With r²SCAN, we obtain for Nb2 Ta1 W5 (No. 139) a (ρλ)_max (worst transport axis) of 10.3 ×10⁻¹⁶ Ω m². With r²SCAN, we obtain for Am2 Ba1 S5 Zn1 (No. 140) a (ρλ)_max (worst transport axis) of 109 ×10⁻¹⁶ Ω m² and a transport spin polarization P_t of 100 %.